Q: What does r2SCAN give for the crystalline TaTi/Al$_{2}$O$_{3}$ interface (remark: a learned potential made the glass)?
A: The vacuum work function of the separated metal slab is 4.364 eV and the W$_{sep}$ (unrelaxed) is 4.236 J/m2.

Q: What does r2SCAN give for the largely disordered RuSr/ZrO$_{2}$ interface, with 2 interfacial O atoms per nm² (remark: a learned potential made the glass)?
A: The vacuum work function of the separated metal slab is 2.783 eV and the W$_{sep}$ (unrelaxed) is 3.254 J/m2.

Q: What does r2SCAN give for the Tc$_{3}$Ba/Al$_{2}$O$_{3}$ interface (remark: a learned potential made the glass)?
A: The vacuum work function of the separated metal slab is 2.236 eV and the W$_{sep}$ (unrelaxed) is 1.284 J/m2.

Q: What does r2SCAN give for the BeY/Al$_{2}$O$_{3}$ interface (remark: a learned potential made the glass)?
A: The vacuum work function of the separated metal slab is 2.99 eV and the W$_{sep}$ (unrelaxed) is 3.37 J/m2.

Q: What does r2SCAN give for Sr on amorphous HfSiO4 (remark: a learned potential made the glass)?
A: The vacuum work function of the separated metal slab is 2.57 eV.

Q: What does r2SCAN give for the crystalline NbTaC$_{2}$/HfO$_{2}$ interface, with 4.5 interfacial O atoms per nm² (remark: a learned potential made the glass)?
A: The vacuum work function of the separated metal slab is 5.109 eV.

Task: estimate the r2SCAN result for the crystalline Ti$_{3}$Ir/ZrO$_{2}$ interface, with 7 interfacial O atoms per nm² (remark: a learned potential made the glass).
Answer: vacuum work function of the separated metal slab 4.323 eV and W$_{sep}$ (unrelaxed) 4.104 J/m2

Task: estimate the r2SCAN result for the HfZr/Al$_{2}$O$_{3}$ interface (remark: a learned potential made the glass).
Answer: vacuum work function of the separated metal slab 3.48 eV and W$_{sep}$ (unrelaxed) 3.80 J/m2

Task: estimate the r2SCAN result for the crystalline Pd$_{3}$V/ZrO$_{2}$ interface (remark: a learned potential made the glass).
Answer: vacuum work function of the separated metal slab 4.568 eV and W$_{sep}$ (unrelaxed) 2.332 J/m2

Task: estimate the r2SCAN result for the Be$_{3}$Pt/HfO$_{2}$ interface (remark: a learned potential made the glass).
Answer: vacuum work function of the separated metal slab 4.07 eV and W$_{sep}$ (unrelaxed) 3.35 J/m2

Q: What does r2SCAN give for the Co$_{3}$Ca/HfO$_{2}$ interface (remark: a learned potential made the glass)?
A: The vacuum work function of the separated metal slab is 2.843 eV and the W$_{sep}$ (unrelaxed) is 2.517 J/m2.

Task: estimate the r2SCAN result for the largely disordered Sr$_{3}$Be/HfO$_{2}$ interface, with 7 interfacial O atoms per nm² (remark: a learned potential made the glass).
Answer: vacuum work function of the separated metal slab 2.759 eV

Task: estimate the r2SCAN result for the W$_{3}$Ba/HfO$_{2}$ interface (remark: a learned potential made the glass).
Answer: vacuum work function of the separated metal slab 2.406 eV and W$_{sep}$ (unrelaxed) 1.996 J/m2

Q: What does r2SCAN give for the crystalline Ir/HfO$_{2}$ interface, with 7 interfacial O atoms per nm² (remark: a learned potential made the glass)?
A: The vacuum work function of the separated metal slab is 6.470 eV and the W$_{sep}$ (unrelaxed) is 1.461 J/m2.

Q: What does r2SCAN give for crystalline Hf3WC4 on amorphous HfSiO4 (remark: a learned potential made the glass)?
A: The vacuum work function of the separated metal slab is 3.349 eV and the W$_{sep}$ (unrelaxed) is 1.269 J/m2.

Q: What does r2SCAN give for the Ta$_{3}$W/ZrO$_{2}$ interface (remark: a learned potential made the glass)?
A: The vacuum work function of the separated metal slab is 4.02 eV and the W$_{sep}$ (unrelaxed) is 3.68 J/m2.

Q: What does r2SCAN give for the largely disordered LuY/ZrO$_{2}$ interface (remark: a learned potential made the glass)?
A: The vacuum work function of the separated metal slab is 3.074 eV and the W$_{sep}$ (unrelaxed) is 5.202 J/m2.